GdCoIn5 (P4/mmm); r²SCAN; shear modulus 40.8 GPa; Young's modulus 103 GPa; Poisson ratio 0.26; density 8.45 g/cm³; hydrostatic bulk modulus 71.7 GPa; universal anisotropy index 0.08
Mn2Fe (P-62m); r²SCAN; volume 13.9 Å³/atom